First-principles data

r²SCAN+rVV10 with HSE06 band edges run on orthorhombic AgK₂SbS₄ (Pnn2), H interstitial, at the allowed chemical potentials that minimize its formation energy (remark: further charges may be stable) finished: defect formation enthalpy with the Fermi energy at midgap = 1.24 eV
r²SCAN with HSE06 band edges run on tetragonal CuSrSF (P4/nmm), Sr vacancy, at the allowed chemical potentials that minimize its formation energy (remark: further charges may be stable) finished: defect formation enthalpy with the Fermi energy at midgap = 0.07 eV
r²SCAN+rVV10 with HSE06 band edges run on rhombohedral DyRbS₂ (R3̄m), Rb vacancy, at the allowed chemical potentials that minimize its formation energy finished: defect formation enthalpy with the Fermi energy at midgap = -0.01 eV
r²SCAN with HSE06 band edges run on rhombohedral CuSr₂O₂Br (R3̄m), Sr-on-Cu antisite, at the allowed chemical potentials that minimize its formation energy finished: defect formation enthalpy with the Fermi energy at midgap = 2.45 eV
r²SCAN+rVV10 with HSE06 band edges run on stannite Ag2CdGeSe4 (I-42m), Cd on Ge's site, in the growth that favours it most finished: defect formation enthalpy with the Fermi energy at midgap = 1.40 eV
r²SCAN+rVV10 with HSE06 band edges run on CaAl2Si2-type Mg₂BaAs₂, Mg-on-Ba antisite, at the allowed chemical potentials that minimize its formation energy finished: defect formation enthalpy with the Fermi energy at midgap = 0.77 eV
r²SCAN+rVV10 with HSE06 band edges run on orthorhombic ScSbTe₃ (Pnma), Sb-on-Sc antisite, at the allowed chemical potentials that minimize its formation energy (remark: further charges may be stable) finished: defect formation enthalpy with the Fermi energy at midgap = 0.09 eV
r²SCAN+rVV10 with HSE06 band edges run on C10H12La2O16 (P21/c), N on O's site, site 4e at 0.03 0.7 0.1, in equilibrium with the phases into which the crystal would decompose finished: defect formation enthalpy with the Fermi energy at midgap = 1.82 eV